Formula; Symmetry; Theory; Resistivity times mean free path along worst axis [×10⁻¹⁶ Ω m²]; Spin polarisation of current [%]
HfTa₃Mn₄; P4/mmm, tetragonal; DFT-r2SCAN; 15.9; 0.0